When AgLaPd2 (#59) is calculated with r²SCAN, the Pd quadrupolar coupling constant C_Q (absolute value) is 116 MHz, the highest Pd NQR frequency is 34.0 MHz, the electric field gradient V_zz at Ag is -8.71 ×10²¹ V/m² and the EFG asymmetry (Ag) is 0.32. We ran r²SCAN on Cu6La4MgS10 (#2) and found that its elastic stiffness constant C45 is -4.6 GPa, its elastic stiffness constant C46 is -3.4 GPa and its elastic stiffness constant C56 is 3.1 GPa. We ran r²SCAN+U on Li4Ni3Mn(PO4)4 (Pm) and found that its E_hull is 4 meV atom⁻¹ and its ρ is 3.77 g/cm3. We ran r²SCAN on Zr4InGaN2 (P-6m2) and found that its ⟨ε_2^inter⟩ (800–2500 nm) is 28. We ran r²SCAN on Al2CMn2Y (#123) and found that its largest sphere-integrated spin magnetic moment is 2.60 Bohr magnetons and its energy of the lowest competing magnetic order relative to the lowest altermagnetic order is -146 meV per magnetic atom. We ran r²SCAN on Mo2O11V2 (#166) and found that its enthalpy of formation is -2.2 eV atom⁻¹. We ran r²SCAN+rVV10 on CuNi4Se5 (Pmma) and found that its ρ is 6.93 g/cm3, its energy relative to the most stable decomposition products is 42 meV atom⁻¹, its atomization energy per atom is 4.02 eV atom⁻¹ and its total density of states (TDOS) at E_F is 0.35 per eV per atom. When Mg3CrPt12 (P4/mmm) is calculated with GGA-PBEsol, the electronic DOS in a window of about ±0.4 eV centered on the Fermi energy is 0.823 states/eV per atom, the spin polarisation near the Fermi level is 16.32 % and the maximum local spin moment is 2.233 Bohr magnetons. We ran r²SCAN on GeHfNi2 (#194) and found that its ρλ along the worst axis is 19.9 ×10⁻¹⁶ Ω m². When Ag3O12P3Tl2 (#15) is calculated with r²SCAN shifted to the HSE06 gap, the static refractive index n(0) is 1.90, the ion-clamped dielectric constant is 3.59, the index of refraction at 589 nm is 1.95, the long-wavelength birefringence is 0.041, the birefringence at 589 nm is 0.051 and the photon energy at which the direct absorption coefficient reaches 1 μm⁻¹ is 3.02 eV. When AuBe5-type Ni5U is calculated with BEEF-vdW (remark: without LO-TO splitting), the ω_max(Γ) is 385 cm-1. When ordered K0.5Na0.5GaTi2O6 (#11) is calculated with HSE, the computed E_gap is 4.8 eV. When CaLi2O4Si (#121) is calculated with r²SCAN, the electron effective mass m* is 0.52 m_e. We ran r²SCAN on Ba5Si (#12) and found that its Drude plasma energy ħΩ_p is 1.14 eV, its root mean square (RMS) electron velocity on the Fermi surface is 2.18 ×10⁵ m/s, its ρ_0λ product is 89.5 ×10⁻¹⁶ Ω m², its minimum plasma frequency is 0.94 eV, its largest principal plasma frequency is 1.29 eV and its ρλ product along the best axis is 72.2 ×10⁻¹⁶ Ω m². When the (100) surface plane of Al4Ni3Ti (#139) (3.9 Å thick film) is calculated with r²SCAN, the surface formation energy is 1.8 J m-2. We ran r²SCAN on Pt8Ga2Si (C2/m) and found that its enthalpy of formation is -0.5 eV atom⁻¹. We ran r²SCAN+rVV10 on Rb2Mn2C12O12·2H2O (#14) and found that its carbon 2p occupation number per atom is 2.1, its carbon 2p band centre (filled states only, valence band top at zero) is -6.57 eV, its oxygen 2p occupation number per atom is 4.8 and its oxygen 2p band centre (filled states only, valence band top at zero) is -4.97 eV. When K2O2S2U (#12) is calculated with r²SCAN shifted to the HSE06 gap + SOC, the index of refraction at 19° to the a-axis for a wavelength of 589 nm is 1.94, the refractive index at 12° from [001] at a wavelength of 589 nm is 2.22 and the index of refraction along b at a wavelength of 589 nm is 2.57. When a neutral Ag-on-Y antisite (next to 4 Se and 2 Te) in YAgSeTe (Cmm2) (32-atom cell, from the pure elements) is calculated with GGA-PBEsol, the formation energy E_f is 5.3 eV. We ran PET-OMat-S (machine-learned potential) on the (110) surface plane of CoCu3Ni (#107) (7.0 Å thick film) and found that its surface formation energy is 2.0 J m-2. When CdCl6PuTl (#163) is calculated with r²SCAN+rVV10 shifted to the HSE06 gap, the photon energy at which the direct absorption coefficient reaches 1 μm⁻¹ is 3.98 eV, the computed E_onset − E_g is 0.37 eV, the photon energy at which the direct absorption coefficient reaches 10 μm⁻¹ is 5.67 eV, the absorption coefficient at 589 nm from direct transitions is 0.00 per μm and the ideal PCE at 0.5 μm absorber thickness (direct transitions only) is 0.1 %. We ran r²SCAN+rVV10 on Cs2AgBaCl5 (Cmc21) and found that its electron effective mass m_n* (density of states) is 0.49 m_e, its effective density of states for electrons at room temperature is 8.7e+18 cm^-3, its E_CB2 − E_CB1 is 0.46 eV, its hole eff. mass is 2.8 m_e, its valence band DOS mass is 3.8 m_e and its N_V (300 K) is 1.9e+20 cm^-3. We ran r²SCAN on Mg3O8V2 (#64) and found that its m_h* along c is 3.2 m_e, its hole mass along the a-axis is 3.9 m_e and its b-axis hole effective mass is 8.0 m_e. We ran r²SCAN on CrMnCoSi (F-43m) and found that its real part ε_1 of the complex permittivity for 633 nm light is 16 and its imaginary permittivity ε″ at 633 nm is 20.